According to r2SCAN shifted to the HSE06 gap, TlAlP2S7 (space group C2) has a RI (long-wavelength limit) of 2.32, an electronic dielectric constant of 5.38, a refractive index at a wavelength of 589 nm of 2.43, a zero-frequency electronic birefringence Δn(0) of 0.126, a birefringence at 589 nm of 0.158 and an Abbe number (νd) of 16.